Calculated properties

Compound, Method, Remark, Result
cubic CdS (111)A on AgYTe₂ (101), r²SCAN+rVV10 with HSE06 band edges, -, valence band offset (CdS relative to AgYTe₂) -1.48 eV; conduction band offset (CdS relative to AgYTe₂) -0.80 eV
Ba₃TiS₅ (001) on PbSe (100), r²SCAN+rVV10 with HSE06 band edges, -, valence band offset (Ba₃TiS₅ relative to PbSe) -0.97 eV
"I-42d ZnSnAs2(100) on F-43m CdSe(100), fit 3", r²SCAN+rVV10 with dielectric-dependent hybrid r²SCAN band edges, not checked against measurements, valence band offset (ZnSnAs₂ relative to CdSe) 0.83 eV; conduction band offset (ZnSnAs₂ relative to CdSe) -0.30 eV
"AgGaSe₂ (110) on AgInS₂ (110), lattice match 3", hybrid DFT (HSE06), this method missed its lab check, valence band offset (AgGaSe₂ relative to AgInS₂) 0.44 eV; conduction band offset (AgGaSe₂ relative to AgInS₂) 0.38 eV
"F-43m ZnTe(100) on Pm-3m BaSnO3(100), fit 3", r²SCAN+rVV10 with HSE06 band edges, -, valence band offset (ZnTe relative to BaSnO₃) 2.52 eV; conduction band offset (ZnTe relative to BaSnO₃) 1.97 eV
Ba₂ZnAs₂ (110) on AlInN₂ (100) [wurtzite (11-20)], r²SCAN+rVV10 with HSE06 band edges, -, valence band offset (Ba₂ZnAs₂ relative to AlInN₂) 1.63 eV; conduction band offset (Ba₂ZnAs₂ relative to AlInN₂) 0.232 eV
CsO (010) on BaAgP (112̄0), r²SCAN+rVV10 with HSE06 band edges, -, valence band offset (CsO relative to BaAgP) -1.33 eV; conduction band offset (CsO relative to BaAgP) 1.16 eV
"InAs (100) on cubic CdSe (100), lattice match 3", r²SCAN+rVV10 with dielectric-dependent hybrid r²SCAN band edges, -, valence band offset (InAs relative to CdSe) 0.74 eV
BaS₃ (001) on cubic C (100), r²SCAN+rVV10 with HSE06 band edges, -, valence band offset (BaS₃ relative to C) 0.0590 eV; conduction band offset (BaS₃ relative to C) -2.79 eV
Pna21 CdP2(100) on I41/a CaZnF4(001), r²SCAN+rVV10 with HSE06 band edges, -, valence band offset (CdP₂ relative to CaZnF₄) 5.94 eV; conduction band offset (CdP₂ relative to CaZnF₄) 0.23 eV
"NaYS₂ (0001) on GaAs (111)B, lattice match 2", r²SCAN+rVV10 with HSE06 band edges, -, valence band offset (NaYS₂ relative to GaAs) -1.78 eV; conduction band offset (NaYS₂ relative to GaAs) 0.0999 eV
F-43m GaP(110) on Pm-3m TlCl(110), r²SCAN+rVV10 with HSE06 band edges, -, valence band offset (GaP relative to TlCl) 1.48 eV; conduction band offset (GaP relative to TlCl) 1.42 eV
Mg₂Ge (111) on Ag₃PSe₄ (010), r²SCAN+rVV10 with HSE06 band edges, -, valence band offset (Mg₂Ge relative to Ag₃PSe₄) 0.84 eV; conduction band offset (Mg₂Ge relative to Ag₃PSe₄) -0.06 eV
"Ca₃SnO (100) on PbTe (100), lattice match 2", r²SCAN+rVV10 with HSE06 band edges, -, valence band offset (Ca₃SnO relative to PbTe) 1.99 eV; conduction band offset (Ca₃SnO relative to PbTe) 1.85 eV
Pnnm OsAs2(101) on F-43m InAs(100), r²SCAN+rVV10 with HSE06 band edges, -, valence band offset (OsAs₂ relative to InAs) 0.205 eV; conduction band offset (OsAs₂ relative to InAs) 1.17 eV
AgScSe₂ (0001) on CuAlSe₂ (101), r²SCAN+rVV10 with HSE06 band edges, -, valence band offset (AgScSe₂ relative to CuAlSe₂) 0.977 eV; conduction band offset (AgScSe₂ relative to CuAlSe₂) 0.0178 eV
GeS (001) on InSe (0001) [P6₃/mmc], r²SCAN+rVV10 with HSE06 band edges, -, valence band offset (GeS relative to InSe) 0.615 eV; conduction band offset (GeS relative to InSe) 1.18 eV
CsF (100) on TiO₂ (100) [P4₂/mnm], r²SCAN+rVV10 with HSE06 band edges, -, valence band offset (CsF relative to TiO₂) 1.04 eV; conduction band offset (CsF relative to TiO₂) 5.01 eV
Pnma SrSnO3(010) on Pnma CaSnO3(010), r²SCAN+rVV10 with HSE06 band edges, -, valence band offset (SrSnO₃ relative to CaSnO₃) 0.254 eV; conduction band offset (SrSnO₃ relative to CaSnO₃) -0.381 eV
AgAlTe₂ (101) on AgCd₂GaS₄ (100), r²SCAN+rVV10 with HSE06 band edges, -, valence band offset (AgAlTe₂ relative to AgCd₂GaS₄) 0.607 eV; conduction band offset (AgAlTe₂ relative to AgCd₂GaS₄) 0.343 eV
BaO₂ (001) on CdO (100), r²SCAN+rVV10 with HSE06 band edges, -, valence band offset (BaO₂ relative to CdO) -0.199 eV; conduction band offset (BaO₂ relative to CdO) 2.78 eV
P-4m2 AlInP2(100) [zincblende (110)] on Cmc21 BaZnF4(010), r²SCAN+rVV10 with HSE06 band edges, -, valence band offset (AlInP₂ relative to BaZnF₄) 4.19 eV; conduction band offset (AlInP₂ relative to BaZnF₄) -0.788 eV
"Sm₂O₂S (0001) on MoSe₂ (0001), lattice match 2", r²SCAN+rVV10 with HSE06 band edges, 4f levels left out, valence band offset (Sm₂O₂S relative to MoSe₂) -0.831 eV; conduction band offset (Sm₂O₂S relative to MoSe₂) 1.70 eV
BeTe (110) on CeO₂ (110), r²SCAN+rVV10 with HSE06 band edges, -, valence band offset (BeTe relative to CeO₂) 2.70 eV; conduction band offset (BeTe relative to CeO₂) 1.60 eV
cubic SrZrO₃ (110) on cubic ZrO₂ (110), r²SCAN+rVV10 with HSE06 band edges, -, valence band offset (SrZrO₃ relative to ZrO₂) -0.30 eV; conduction band offset (SrZrO₃ relative to ZrO₂) -0.44 eV
KLuS₂ (101̄4) on rhombohedral GeTe (112̄0), r²SCAN+rVV10 with HSE06 band edges, -, valence band offset (KLuS₂ relative to GeTe) -1.38 eV; conduction band offset (KLuS₂ relative to GeTe) 1.20 eV
"I-42d ZnSnAs2(110) on P3221 SiO2(10-11), fit 2", r²SCAN+rVV10 with HSE06 band edges, -, valence band offset (ZnSnAs₂ relative to SiO₂) 3.60 eV; conduction band offset (ZnSnAs₂ relative to SiO₂) -3.62 eV
rhombohedral MoS₂ (0001) on GeSb₂Te₄ (0001), r²SCAN+rVV10 with HSE06 band edges, -, valence band offset (MoS₂ relative to GeSb₂Te₄) -0.959 eV
InP (110) on CdP₂ (100), r²SCAN+rVV10 with HSE06 band edges, -, valence band offset (InP relative to CdP₂) -0.0456 eV; conduction band offset (InP relative to CdP₂) -0.781 eV
Fm-3m RbF(100) on Cmme Pb2OClF(010), r²SCAN+rVV10 with HSE06 band edges, -, valence band offset (RbF relative to Pb₂OClF) -0.797 eV; conduction band offset (RbF relative to Pb₂OClF) 3.61 eV
I4/mmm Ba2ZrS4(001) on Pna21 MgGeN2(100), r²SCAN+rVV10 with HSE06 band edges, -, valence band offset (Ba₂ZrS₄ relative to MgGeN₂) -0.10 eV; conduction band offset (Ba₂ZrS₄ relative to MgGeN₂) -2.91 eV
InSe (0001) [P6̄m2] on La₂O₂S (0001), r²SCAN+rVV10 with HSE06 band edges, -, valence band offset (InSe relative to La₂O₂S) -0.18 eV; conduction band offset (InSe relative to La₂O₂S) -3.16 eV